Computed values

Zr2As2Te (space group Immm); DFT-LDA; density of states N(E) averaged over approximately EF ± 0.2 eV: 0.165 states/eV per atom
MgHf3N4 (space group Pm-3m), under +1.2% shear between [001] and [110]; LAK; density of states N(E) averaged over approximately EF ± 0.2 eV: 0.142 states/eV per atom; ΔE vs. the undeformed cell: 0.902 meV per atom; shear stress σs: 2.121 GPa
NbMn2Te6 (space group C2/m), +1.6% biaxial strain in the (010) plane; vdW-DF-cx; density of states N(E) averaged over approximately EF ± 0.2 eV: 0.555 states/eV per atom; spin polarization ratio near the Fermi energy: -26.44 %; largest single-site spin moment (m_max): 2.744 μ_B
Y3Sb2Te (space group P-3m1); HSE06 hybrid DFT; density of states N(E) averaged over approximately EF ± 0.2 eV: 0.275 states/eV per atom; G_Hill: 39.39 GPa; E_VRH: 97.96 GPa; C11: 114.3 GPa; C12: 32.34 GPa; C13: 45.53 GPa
trigonal barium silicide (space group P-3m1), -2.25% (11-20) biaxial strain; GGA-PBEsol; density of states N(E) averaged over approximately EF ± 0.2 eV: 0.405 states/eV per atom; average band velocity magnitude at EF: 5.700 10⁵ m/s; free-carrier plasma energy averaged over all directions: 4.275 eV; ΔE vs. the undeformed cell: 8.946 meV per atom; average in-plane stress (tensile positive): -2.587 GPa
KAgCl3 (space group R-3c), +1.6% (0001) biaxial strain; GGA-PBEsol; density of states N(E) averaged over approximately EF ± 0.2 eV: 0.262 states/eV per atom; ΔE vs. the undeformed cell: 1.796 meV per atom; average in-plane stress (tensile positive): 0.757 GPa
CaCuPtSi2 (space group I-4m2), (001) in-plane biaxial strain of +2.4%, no out-of-plane cell relaxation; r2SCAN+SOC; density of states N(E) averaged over approximately EF ± 0.2 eV: 0.419 states/eV per atom; ΔE vs. the undeformed cell: 14.13 meV per atom; average in-plane stress (tensile positive): 5.345 GPa
CaCuMnGe2 (space group I-4m2); HSE06 hybrid DFT; density of states N(E) averaged over approximately EF ± 0.2 eV: 0.210 states/eV per atom; spin polarization ratio near the Fermi energy: 17.31 %; largest single-site spin moment (m_max): 4.196 μ_B
ordered Ta0.25Nb0.75N (space group Cmm2); HSE06 hybrid DFT; density of states N(E) averaged over approximately EF ± 0.2 eV: 0.025 states/eV per atom
TaMo (space group Imma); GGA-PBEsol; density of states N(E) averaged over approximately EF ± 0.2 eV: 0.580 states/eV per atom; average band velocity magnitude at EF: 6.398 10⁵ m/s; free-carrier plasma energy averaged over all directions: 6.923 eV; direction-averaged ρλ: 8.006 10⁻¹⁶ Ω m²
Cu4Bi (space group I4/m); HSE12; density of states N(E) averaged over approximately EF ± 0.2 eV: 0.215 states/eV per atom; C11: 110.5 GPa; C12: 65.94 GPa; C13: 83.65 GPa; C33: 97.19 GPa; C44: 27.51 GPa
Ru5RhPt2(11-20) surface (space group P3m1), 5.4 Å thick; HSE06 hybrid DFT; density of states N(E) averaged over approximately EF ± 0.2 eV: 0.915 states/eV per atom